Calculated properties

r2SCAN+rVV10 predicts that orthorhombic PuRb2Cl5 (Pnma, no. 62) (remark: the magnetic order is undecided) has a net moment of 0.62 μB per atom.